Calculated properties

## NH4Cu(HSeO3)2Cl (Pnma)
r2SCAN+U results
energy above hull: 45 meV/atom
density: 3.14 g/cm³

## MoNiAu2 (P4mm)
HSE results
remark: doubtful: it includes the strain energy of another functional's geometry
formation energy: 0.17 eV per atom

## SrGeSe2 (Pmc21)
r²SCAN results
volume: 26.4 Å³ per atom

## Ti6Nb3NiPd2 (Cmmm), under +2.25% shear between [100] and [001]
BLYP results
density of states within about 0.4 eV of the Fermi level: 1.061 states/eV per atom

## amorphous Sn0.63Ge0.27Zn0.1O1.9
r2SCAN+rVV10 results
remark: a learned potential made the glass; this method failed its lab check; its conductivities tend to be low
Allen-Feldman thermal conductivity (100 K): 0.419 W/(m K)
Allen-Feldman thermal conductivity (150 K): 0.552 W/(m K)
Allen-Feldman thermal conductivity (200 K): 0.642 W/(m K)
Allen-Feldman thermal conductivity (250 K): 0.705 W/(m K)
Allen-Feldman thermal conductivity (400 K): 0.803 W/(m K)
Allen-Feldman thermal conductivity (500 K): 0.834 W/(m K)

## MgScInI6 (P312)
r2SCAN+rVV10 results
nearest neighbours (Sc–I): 2.89 Å
nearest neighbours (Mg–I): 2.91 Å
nearest neighbours (In–I): 3.38 Å

## Er3Au3Sb4 (I-43d)
r²SCAN results
nearest neighbours (Au–Sb): 2.77 Å
nearest neighbours (Er–Au): 3.01 Å

## C12H12Br2CdN2 (C2/c)
r2SCAN+rVV10 results
volume: 11.3 Å³ per atom

## BiSb3Se6 (P21/m), Cl substituting for Se (ClSe) (site 4 of 6), site fraction 1/24
HSE results
calculated widest gap near the Fermi level: 0.808 eV
calculated gap between filled and empty levels: 0.000 eV

## RhMoO4 (I41md)
r2SCAN+U shifted to the HSE06 gap results
refractive index at 589 nm (across c): 3.82
refractive index at 589 nm (along c): 4.40

## M-type GdTaO4 (C2/c), Cr substituting for Ta, 1 in 4
AM05+U results
net spin moment of the cell: 29 μB
largest spin moment on one atom: 6.870 μB

## Lu8CoIn3 (P63mc)
r²SCAN results
volume: 24.9 Å³ per atom

## Ca2Nb2O7 (Cmc21), free carriers (electrons)
HSE06 + spin-orbit coupling results
Seebeck coefficient at 600 K (doping 1e+18 per cm³): -705 μV/K
Seebeck coefficient at 600 K (doping 1e+19 per cm³): -507 μV/K
Seebeck coefficient at 600 K (doping 1e+20 per cm³): -310 μV/K
Seebeck coefficient at 600 K (doping 1e+21 per cm³): -123 μV/K

## C13H8ClCuN5O (P21/m)
r2SCAN+rVV10 results
energy above hull: 219 meV/atom
cohesive energy: 5.30 eV/atom
density: 1.99 g/cm³

## amorphous Sn0.71Zn0.22Ga0.07O1.745
r2SCAN+rVV10 results
remark: a learned potential made the glass; this method failed its lab check; its conductivities tend to be low
Allen-Feldman thermal conductivity (100 K): 0.430 W/(m K)
Allen-Feldman thermal conductivity (150 K): 0.572 W/(m K)
Allen-Feldman thermal conductivity (200 K): 0.672 W/(m K)
Allen-Feldman thermal conductivity (250 K): 0.742 W/(m K)
Allen-Feldman thermal conductivity (400 K): 0.852 W/(m K)
Allen-Feldman thermal conductivity (500 K): 0.886 W/(m K)

## CsYZnSe3 (Cmcm)
r2SCAN+rVV10 results
formation energy: -1.67 eV per atom

## AgCNSe (Pnnm)
PET-OMat-S (machine-learned potential) results
lowest optical phonon at the zone centre (negative if imaginary): 18.22 cm⁻¹

## NbCo2Pd (P4/mmm)
r²SCAN results
site moments (Nb): -0.40 μB
site moments (Co): 0.84 μB

## ReOF4 (C2/c)
r2SCAN+rVV10 results
nearest neighbours (Re–O): 1.64 Å
nearest neighbours (Re–F): 1.85 Å

## Rb3PuO4(OH)2·H2O (P21/c)
r²SCAN results
elastic constant (C46): -0.3 GPa

## RbAuI2Br (C2/m)
r2SCAN+rVV10 results
electron effective mass: 0.17 electron masses

## monoclinic GeAs
r2SCAN + spin-orbit coupling results
remark: The undoped crystal's own electrons and holes change the coefficient by 10 μV/K or more up to 10¹⁹ per cm³ at 900 K, and the second set's often at heavier doping and lower temperature too. Those values hang on the gap, and on giving electrons and holes the same relaxation time. r2SCAN usually makes a gap too narrow. HSE06 gives these bands a gap of 0.93 eV
undoped Seebeck coefficient (600 K): -131 μV/K
undoped Seebeck coefficient (900 K): -89 μV/K

## ordered Mg0.875Zn0.125O (Cm), neutral O-site vacancy (VO) (site 7 of 8), vs. pure elements, 32 atoms/cell
vdW-DF-cx results
remark: doubtful: it includes the strain energy of another functional's geometry
formation energy: 6.38 eV

## BaRh2Ga5 (Immm)
r²SCAN results
resistivity times mean free path along worst axis: 22.0 ×10⁻¹⁶ Ω m²

## AgInSbSe4 (Imma)
r2SCAN+rVV10 results
volume: 26.2 Å³ per atom

## Zr5Te4(110) contact on GaAs(110)
r2SCAN+rVV10 with HSE06 band edges results
remark: this method failed a lab check: a barrier's change between two metals on one substrate
electron barrier: 0.70 eV
hole barrier: 0.61 eV

## ordered Sr0.5Ca0.5Br (R-3m)
PET-MAD-S 1.6 (machine-learned potential) results
formation energy: -1.69 eV per atom

## Sc4Ir3Al16 (P4/mmm)
r²SCAN results
calculated band gap with spin-orbit coupling: 0.00 eV

## TiTaCu2Ge4 (P4mm), neutral Ta-on-Cu antisite, 32-atom cell, from the pure elements
AM05 results
remark: doubtful: it includes the strain energy of another functional's geometry
formation energy: 1.41 eV

## HfZrAuC (R3m)
r²SCAN results
calculated band gap with spin-orbit coupling: 0.00 eV

## BaB2Se6 (Cmce), H at an interstitial site (H_i)
r2SCAN with HSE06 band edges results
transition level above valence band (+1/-1): 0.80 eV
transition level below conduction band (+1/-1): 1.92 eV

## Pb3Sn2Se5, (010) film, about 9 Å thick ({100} on the underlying cubic axes), with Mg for the outermost Sn
HSE results
ionization energy: 4.64 eV